Simulation summary

r2SCAN meta-GGA run on Nb3In (space group #123) finished: volume of the conventional unit cell = 74.60 Å³, number of atoms in the cell = 4, volume per atom = 18.65 Å³
r2SCAN meta-GGA run on Ti2N2O (space group #9) finished: cell volume = 209.5 Å³, number of atoms in the cell = 20
MACE-MPA-0 (machine-learned potential) run on HgCuSTe (space group #156) finished: volume of the unit cell (4 atoms) = 106.2 Å³
SevenNet-l3i5 (machine-learned potential) run on K2Ru4As3P (space group #38) finished: conventional cell volume (20 atoms) = 434.0 Å³
PBE+D3(BJ) run on ordered In0.25Al0.75N (space group #8) finished: unit cell volume (16 atoms) = 187.1 Å³
r2SCAN meta-GGA run on boric oxide (space group #174) finished: volume of the unit cell (Z = 12) = 853.2 Å³
WC run on spinel zinc gallium oxide finished: volume of the conventional unit cell = 588.1 Å³, number of atoms in the cell = 56
r²SCAN+rVV10 run on Na3ThI7 (space group #8) finished: unit-cell volume = 931.7 Å³, number of formula units Z = 2
DFT-LDA run on chalcopyrite CdSnAs2 (space group I-42d) finished: unit cell volume = 437.5 Å³, number of atoms in the cell = 16
DFT-LDA run on Zn3In2O6 (space group #160) finished: unit cell volume (hexagonal axes) = 411.4 Å³, number of formula units Z = 3
DFT (PBEsol) run on Ti2TaNbCo12 (space group #123) finished: cell volume V = 179.6 Å³, number of formula units Z = 1
DFT (PBE) run on W2PdNi (space group #47) finished: cell volume V = 58.03 Å³, number of atoms in the cell = 4
r2SCAN meta-GGA run on FeRh5Pt2 (space group #139) finished: unit cell volume (Z = 2) = 224.0 Å³
SCAN run on SrAgSb (space group P-6m2) finished: unit-cell volume (Z = 1) = 85.82 Å³
r2SCAN meta-GGA run on ZrAl3-type Pd3Tl (space group I4/mmm) finished: conventional cell volume (16 atoms) = 265.1 Å³
DFT-LDA run on ilmenite-type cadmium metastannate finished: unit cell volume (hexagonal axes, Z = 6) = 383.1 Å³
r2SCAN meta-GGA run on Ti2Si (space group #140) finished: volume of the unit cell (12 atoms) = 185.1 Å³
r²SCAN+rVV10 run on Rb2Ga2Se3 (space group C2/m) finished: unit cell volume (28 atoms) = 824.6 Å³
DFT (PBEsol) run on ordered Hf0.5Zr0.5N (space group #187) finished: volume of the unit cell = 46.33 Å³, number of atoms in the cell = 4
r2SCAN meta-GGA run on Zn3In3Si2TaO14 (space group #150) finished: unit cell volume = 281.2 Å³, number of formula units Z = 1
r2SCAN meta-GGA run on Na2SrO2 (space group #164) finished: conventional cell volume = 75.19 Å³, number of formula units Z = 1, volume per atom = 15.04 Å³
PBE+D3 run on CuZn (space group #166) finished: cell volume V (hexagonal axes) = 74.63 Å³, number of formula units Z = 3
HSE06 hybrid DFT run on MgCd3Hg2Se6 (space group #156) finished: unit cell volume (12 atoms) = 344.9 Å³
DFT (PBEsol) run on BaHfTe3 (space group #62) finished: unit cell volume = 660.5 Å³, number of formula units Z = 4